Computed values

Formula & Space group & Method & Remark & Result \\
\hline
MoNi3 & Pm-3n & hybrid DFT (HSE06) & - & cell volume V 92.91 Å³; number of atoms in the cell 8 \\
CoNiCd2Sb8 & P-1, triclinic & DFT (PBE) & - & cell volume V 295.6 Å³; number of atoms in the cell 12; volume per atom 24.63 Å³ \\
V6PtGa & Pm-3 & DFT (PBEsol) & - & volume of the unit cell (8 atoms) 106.4 Å³ \\
YCuCdTe3 & R3m, rhombohedral & r2SCAN+rVV10 & - & cell volume (hexagonal axes, 18 atoms) 539.5 Å³; volume per atom 29.97 Å³ \\
MgZn4Te2Se3 & Cm & DFT (r2SCAN) & - & volume of the unit cell 515.0 Å³; number of atoms in the cell 20 \\
gold & Cmcm, orthorhombic & DFT (r2SCAN) & - & volume of the conventional unit cell 140.4 Å³; number of atoms in the cell 8 \\
Pd2Tl3 & P-3m1 & r2SCAN+D3(BJ) & - & unit cell volume 109.0 Å³; number of formula units Z 1 \\
Sn2Cd2SeSTe2 & Pm, monoclinic & r2SCAN+rVV10 & - & unit cell volume 218.7 Å³; number of formula units Z 1 \\
HfV2 & I4/mmm, tetragonal & r2SCAN+SOC & - & unit cell volume 97.37 Å³; number of atoms in the cell 6; volume per atom 16.23 Å³ \\
α-TiCu4 & - & EAM (force field) & - & unit cell volume (10 atoms) 129.5 Å³ \\
Cd2AsCl & P3m1 & LAK & - & unit cell volume 124.5 Å³; number of formula units Z 1 \\
K2Cr2NpS6 & C2/m, monoclinic & DFT (r2SCAN) & - & unit cell volume 524.7 Å³; number of formula units Z 2 \\
Y8ZnAl2 & C2/m, monoclinic & DFT (r2SCAN) & - & volume of the conventional unit cell 616.0 Å³; number of atoms in the cell 22 \\
ZrHfPt & P4/nmm, tetragonal & MS1 & - & volume of the conventional unit cell 115.9 Å³; number of formula units Z 2 \\
V4GaSiC2 & P-6m2, hexagonal & DFT (PBEsol) & - & unit cell volume (8 atoms) 90.40 Å³ \\
Ag2SbScSe4 & Ama2, orthorhombic & MACE-MPA-0 (machine-learned potential) & doubtful: it relaxed to a cell whose proportions differ from the given one's by over 8% & conventional cell volume 938.1 Å³; number of atoms in the cell 32; volume per atom 29.32 Å³ \\
YNi4Si & Cmmm, orthorhombic & PET-OMat-S (machine-learned potential) & - & unit cell volume 162.8 Å³; number of atoms in the cell 12; volume per atom 13.56 Å³ \\
Cd3ZnS4 & P-43m & DFT (r2SCAN) & - & volume of the conventional unit cell 190.5 Å³; number of atoms in the cell 8; volume per atom 23.81 Å³ \\
HfCuZn2 & F-43m & HSE12 & - & cell volume V 245.5 Å³; number of atoms in the cell 16; volume per atom 15.34 Å³ \\
SrEuAg2Cu2Ge4 & C222 & DFT (r2SCAN) & - & unit-cell volume (20 atoms) 392.7 Å³ \\
ScPtGa & P-62m & DFT (r2SCAN) & - & unit cell volume 155.2 Å³; number of atoms in the cell 9 \\
SrLaCuSe3 & Pnma, orthorhombic & DFT (r2SCAN) & - & unit cell volume 606.5 Å³; number of atoms in the cell 24 \\
Li3VGa2As3 & C2/c, monoclinic & DFT (PBE) & - & unit-cell volume 682.6 Å³; number of atoms in the cell 36; volume per atom 18.96 Å³ \\
Mg5AgIn2Ga2 & P4/mbm & DFT (r2SCAN) & - & unit cell volume (Z = 2) 427.2 Å³ \\
Zr6FeSi2 & P-62m, hexagonal & DFT (r2SCAN) & - & unit-cell volume (Z = 1) 175.5 Å³ \\
LaYCu2O2Te2 & P4mm, tetragonal & DFT (PBEsol) & - & unit cell volume 150.5 Å³; number of atoms in the cell 8 \\
germanium diselenide & I-42d, tetragonal & SCAN+rVV10 & - & unit cell volume 321.6 Å³; number of formula units Z 4 \\
Mg4Sb2Se & P4/mmm, tetragonal & DFT-LDA & - & conventional cell volume 179.2 Å³; number of atoms in the cell 7 \\
Cs2TiF2Br2Cl2 & Fmmm, orthorhombic & DFT (PBEsol) & - & unit-cell volume (Z = 4) 1077 Å³; volume per atom 29.91 Å³ \\
LuAP & R3m, rhombohedral & hybrid DFT (HSE06) & - & unit cell volume (hexagonal axes, Z = 3) 150.4 Å³ \\
Dy6TlSi2 & Immm, orthorhombic & DFT (r2SCAN) & - & conventional cell volume 941.0 Å³; number of formula units Z 4 \\
MnNiRhIn & F-43m, cubic & DFT (r2SCAN) & - & unit cell volume 233.9 Å³; number of formula units Z 4; volume per atom 14.62 Å³ \\